Simulation summary

Compound	Symmetry	Functional	Remark	Result
Fe<sub>2</sub>CoB<sub>2</sub>	#127	PET-OMat-S (machine-learned potential)	-	cell volume (10 atoms) 84.70 Å³
SrPtTe	#109	HSE	-	unit-cell volume (Z = 4) 322.8 Å³; volume per atom 26.90 Å³
V5GaAl2	I4/mmm	r²SCAN	-	cell volume 223.7 Å³; number of atoms in the cell 16
SrCaCu4O6	P21/m	r²SCAN	-	volume of the unit cell 314.8 Å³; number of formula units Z 2
WMn2B4	Immm	GGA-PBEsol	-	unit cell volume 116.6 Å³; number of formula units Z 2
TiZrCN	#160	r²SCAN	-	conventional cell volume (hexagonal axes, Z = 3) 134.8 Å³
Cu<sub>2</sub>HgSiSe<sub>4</sub>	#121	r²SCAN	-	unit cell volume 360.3 Å³; number of atoms in the cell 16
yttrium platinum borocarbide	#139	PET-OMat-S (machine-learned potential)	-	unit cell volume 155.6 Å³; number of formula units Z 2; volume per atom 12.97 Å³
Na2O	Fm-3m	B3LYP	-	conventional cell volume 169.3 Å³; number of atoms in the cell 12
CsNa<sub>2</sub>As	#225	r2SCAN+rVV10	-	unit cell volume 448.0 Å³; number of atoms in the cell 16
Li2CdSiSe3Te	Cm	r2SCAN-L	-	unit cell volume 405.2 Å³; number of atoms in the cell 16
Cs<sub>4</sub>Bi<sub>3</sub>Cl<sub>3</sub>	#8	optB88-vdW	-	cell volume (20 atoms) 951.5 Å³
CdZnSSe	P3m1	vdW-DF-cx	-	volume of the conventional unit cell 284.7 Å³; number of formula units Z 3; volume per atom 23.72 Å³
NaAuIn<sub>3</sub>Pb	#63	revTPSS	-	volume of the conventional unit cell 603.6 Å³; number of atoms in the cell 24; volume per atom 25.15 Å³
CdZnSe2	Pmn21	optPBE-vdW	-	cell volume V (8 atoms) 215.1 Å³
Mg<sub>2</sub>Nb<sub>2</sub>Zr	#139	HSE	-	cell volume 201.8 Å³; number of formula units Z 2
Hg<sub>2</sub>Be<sub>2</sub>V<sub>2</sub>F<sub>13</sub>	#2	r2SCAN+U	-	unit-cell volume 547.2 Å³; number of formula units Z 1
LiRuSe<sub>2</sub>	#8	r²SCAN	-	cell volume 157.2 Å³; number of formula units Z 2; volume per atom 19.65 Å³
Pb<sub>3</sub>Zn<sub>2</sub>Se<sub>5</sub>	#12	r²SCAN	-	unit cell volume (Z = 2) 563.1 Å³
In<sub>6</sub>PAs<sub>5</sub>	#115	GGA-PBEsol	-	cell volume (Z = 1) 332.7 Å³
vanadium(IV) sulfide	#164	vdW-DF-C09	-	volume of the conventional unit cell 48.76 Å³; number of atoms in the cell 3
Ni3Cu7	Cm	PET-OMat-S (machine-learned potential)	-	unit cell volume (20 atoms) 228.7 Å³
KNaCu<sub>2</sub>S<sub>2</sub>	#8	GGA-PBEsol	doubtful: it relaxed to a cell whose proportions differ from the given one's by over 8%	cell volume V 465.2 Å³; number of atoms in the cell 24; volume per atom 19.38 Å³
MoAg3S4	Fmm2	SevenNet-0 (machine-learned potential)	-	cell volume (32 atoms) 754.8 Å³
BePb<sub>2</sub>S<sub>3</sub>	#71	GGA-PBEsol	-	cell volume V (12 atoms) 250.4 Å³
TaMo<sub>6</sub>	#166	GAM	-	unit cell volume (hexagonal axes) 336.9 Å³; number of formula units Z 3
orthophosphoric acid	#14	optB88-vdW	-	volume of the conventional unit cell 313.6 Å³; number of formula units Z 4; volume per atom 9.800 Å³
half-Heusler TiPtSn	-	GGA-PBE	-	unit cell volume (Z = 4) 241.8 Å³
Sc2Fe2Al	Immm	GGA-PBEsol	-	unit-cell volume (Z = 2) 156.0 Å³
BaAgSn	P63/mmc	HSE	-	unit cell volume 201.1 Å³; number of atoms in the cell 6
monoclinic disilver carbonate	-	HSE	-	cell volume V (12 atoms) 162.7 Å³
Sc<sub>4</sub>FeGa<sub>3</sub>	#123	MACE-MPA-0 (machine-learned potential)	-	unit-cell volume (Z = 1) 144.0 Å³